## Pt2Ge3 in P63/mmc
r²SCAN results
real dielectric function ε1(633 nm): -4.9
imaginary permittivity ε″ at 633 nm: 26

## iron (Fe) in No. 63
r²SCAN results
real dielectric function ε1(633 nm): -0.71
imaginary permittivity ε″ at 633 nm: 20

## Ti2ZnB2 in No. 65
r²SCAN results
real dielectric function ε1(633 nm): 5.4
imaginary permittivity ε″ at 633 nm: 18

## YCI in No. 12
r2SCAN+rVV10 results
real dielectric function ε1(633 nm): 2.7
imaginary permittivity ε″ at 633 nm: 0.75

## MgPdAuZn in Pmmm
r²SCAN results
real dielectric function ε1(633 nm): -9.4
imaginary permittivity ε″ at 633 nm: 9.5

## CrNi6Zn in P4/mmm
r²SCAN results
real dielectric function ε1(633 nm): -20
imaginary permittivity ε″ at 633 nm: 34

## V12WSi3 in No. 47
r²SCAN results
real dielectric function ε1(633 nm): -3.8
imaginary permittivity ε″ at 633 nm: 29

## PdIrTe4 in P2/m
r2SCAN+rVV10 results
real dielectric function ε1(633 nm): -2.8
imaginary permittivity ε″ at 633 nm: 25

## YMg11Ni in C2/m
r²SCAN results
real dielectric function ε1(633 nm): -15
imaginary permittivity ε″ at 633 nm: 23

## Y7Ga3N2 in No. 65
r²SCAN results
real dielectric function ε1(633 nm): 3.8
imaginary permittivity ε″ at 633 nm: 22

## Remeika phase La3Co4Sn13
r²SCAN results
real dielectric function ε1(633 nm): 3.8
imaginary permittivity ε″ at 633 nm: 33

## La3Pd2Au9 in No. 71
r²SCAN results
real dielectric function ε1(633 nm): -1.3
imaginary permittivity ε″ at 633 nm: 14

## Mg14ZrCu in P-6m2
r²SCAN results
real dielectric function ε1(633 nm): -22
imaginary permittivity ε″ at 633 nm: 19

## Sr3Ir2In3 in No. 12
r²SCAN results
real dielectric function ε1(633 nm): -3.9
imaginary permittivity ε″ at 633 nm: 12

## IrPdZn6 in No. 25
r²SCAN results
real dielectric function ε1(633 nm): -7.3
imaginary permittivity ε″ at 633 nm: 17

## Co3Pd in No. 194
r²SCAN results
real dielectric function ε1(633 nm): -15
imaginary permittivity ε″ at 633 nm: 37

## TmMgIn in No. 189
r²SCAN results
real dielectric function ε1(633 nm): -5.3
imaginary permittivity ε″ at 633 nm: 29

## Sc6Ru5Ir in No. 71
r²SCAN results
real dielectric function ε1(633 nm): 5.0
imaginary permittivity ε″ at 633 nm: 7.8

## Sc6RhAs2 in No. 189
r²SCAN results
real dielectric function ε1(633 nm): -0.52
imaginary permittivity ε″ at 633 nm: 12

## LaIr4Ga in No. 191
r²SCAN results
real dielectric function ε1(633 nm): -4.1
imaginary permittivity ε″ at 633 nm: 26

## Sc6Ga2CN in Fm-3m
r²SCAN results
real dielectric function ε1(633 nm): 14
imaginary permittivity ε″ at 633 nm: 23

## ZrNi2B2 in No. 139
r²SCAN results
real dielectric function ε1(633 nm): -5.8
imaginary permittivity ε″ at 633 nm: 16

## Ta5WMo4 in No. 123
r²SCAN results
real dielectric function ε1(633 nm): -2.9
imaginary permittivity ε″ at 633 nm: 16

## BaNi5Sb3 in No. 63
r²SCAN results
real dielectric function ε1(633 nm): -5.3
imaginary permittivity ε″ at 633 nm: 14